Computed values

r2SCAN+rVV10 with HSE06 band edges predicts that a substitutional N impurity at the Te site (N_{Te}) in BiScTe3 in R3m (Wyckoff position 3a (0, 0, 0.82)) has a transition level above valence band (0/-1) of 0.01 eV and a transition level below conduction band (0/-1) of 1.28 eV.
r²SCAN predicts that Fe2NiSiTi2 in Cmcm has a largest atomic moment of 2.06 μB, a magnetisation of 0.32 T and a size of the spin polarisation at Fermi level of 40 %.
r²SCAN gives As2Co2K in I4/mmm a quadrupole coupling size (Co) of 10.8 MHz, a highest NQR line (Co) of 2.31 MHz, a field gradient Vzz (As) of -4.17 ×10²¹ V/m², a field gradient's asymmetry (As) of 0.00, a quadrupole coupling size (As) of 31.3 MHz and a highest NQR line (As) of 15.7 MHz.
r²SCAN gives Cu2Ga2MgSr in P-3m1 a permittivity at 633 nm (ε1) of -2.0 and a permittivity at 633 nm (ε2) of 20.
HSEsol predicts that HgSe in P42/mnm has a theoretical band gap of 0.00 eV. As measured, HgSe (F-43m) has a band gap of 0.0 eV (zero-gap material).
r2SCAN with HSE06 band edges gives Cu2ScInO4 in P-3m1 a p type limit above valence band of -0.26 eV and a n type limit below conduction band of 0.38 eV.
HSE06+D3 gives Al2Ca2S5 in P-3m1 a theoretical smallest direct gap of 2.725 eV, a shear modulus (Hill average) of 20.35 GPa, a Young's modulus (Hill average) of 51.33 GPa, an elastic constant C11 of 98.43 GPa, an elastic constant C12 of 36.16 GPa and an elastic constant C13 of 14.34 GPa.
PET-OMat-S (machine-learned potential) predicts that Mg3O8P2 in Cmce has a shear modulus (Hill average) of 78.47 GPa, a Young's modulus (Hill average) of 194.4 GPa, a Poisson's ratio (Hill average) of 0.239, a longitudinal speed of sound in a polycrystal of 8.333 km/s, a transverse speed of sound in a polycrystal of 4.881 km/s and an elastic Debye temperature of 743.1 K.